Simulation summary

Crystal	Space group	Functional	Reflectance (450 nm) [%]	Reflectance (550 nm) [%]	Reflectance (633 nm) [%]	Reflectance (650 nm) [%]
LaCu₄GeP₂	P4/nmm	DFT (r2SCAN)	54	50	47	46
Nd₁₂Re₅C₁₅	P-62m	DFT (r2SCAN)	42	42	44	44
Ti₅Bi	P-62m	DFT (r2SCAN)	55	55	57	58
RhGa2Ge	Cmcm	DFT (r2SCAN)	57	55	60	61